## γ-bismuth pyrostannate, hole transport
r2SCAN with spin–orbit coupling results
remark: The holes are so heavy that they may hop rather than move in bands, which the calculation assumes
thermopower at 600 K for a doping level of 1e+18 cm⁻³: 838 μV/K
thermopower at 600 K for a doping level of 1e+19 cm⁻³: 640 μV/K
thermopower at 600 K for a doping level of 1e+20 cm⁻³: 441 μV/K
thermopower at 600 K for a doping level of 1e+21 cm⁻³: 239 μV/K

## Al₈SbAs₇ in F4̄3m, native arsenic interstitial
r2SCAN with HSE06 band edges results
number of unpaired electrons in the +1 charge state: 0.00
number of unpaired electrons in the 0 charge state: 1
number of unpaired electrons in the -1 charge state: 0.00

## V₁₂RuSi₃ in Pmmm
r²SCAN results
Vzz(Ru): 2.20 ×10²¹ V/m²
electric field gradient asymmetry η at the ruthenium nucleus: 0.34
magnitude of the Ru quadrupole coupling constant: 24.5 MHz
highest NQR transition frequency for Ru: 7.19 MHz

## Cs₃BeCl₅ in I4/mcm
r2SCAN+rVV10 results
Vzz(Be): 0.00 ×10²¹ V/m²

## KNpGeO₅ in C2/c
r²SCAN results
net magnetic moment μ: 0.00 μB/atom

## C12H8O14Sr2 in P-1, electrons
HSE06 with spin–orbit coupling results
remark: The electrons are so heavy that they may hop rather than move in bands, which the calculation assumes
largest ratio of power factor to scattering time at 300 K: 5.7 ×10¹⁰ W/(m K² s)
largest ratio of power factor to scattering time at 600 K: 4.1 ×10¹⁰ W/(m K² s)
largest ratio of power factor to scattering time at 900 K: 2.9 ×10¹⁰ W/(m K² s)

## Sc₃AuGa₃Si₂ in P6̄2m
PBEsol results
formation energy per atom: -0.67 eV per atom

## Ba₅Ge₂Br₂ in Cmce
r2SCAN+rVV10 results
energy above hull (E_hull): 46 meV per atom
E_coh: 3.73 eV per atom
ρ_calc: 4.68 g/cc

## GaBi2 in P6/mmm
r2SCAN+rVV10 results
DOS(EF) (with SOC): 0.48 per eV per atom

## Cs₂NaFeF₆ in Fm3̄m
r2SCAN+U shifted to the HSE06 gap results
direct absorption onset at α = 10 μm⁻¹: 6.13 eV
direct absorption coefficient at 589 nm: 0.00 per μm
η_max of an ideal 0.5 μm thick solar cell (direct transitions only): 0.0 %

## VSi₂ (vanadium disilicide) in Fddd
r²SCAN results
ρ_calc: 4.740 g/cc
average nearest-neighbor distance ⟨dNN⟩: 2.454 Å
a-axis length: 4.508 Å
lattice constant b: 7.963 Å
lattice parameter c: 8.362 Å
minimum V–neighbor distance d_min: 2.480 Å
measured: VSi2 (P6222): density = 4.6 g/cm³ (300 K)

## In₄SnO₈ in C2/m
r2SCAN+rVV10 results
V/N: 13.7 Å³/atom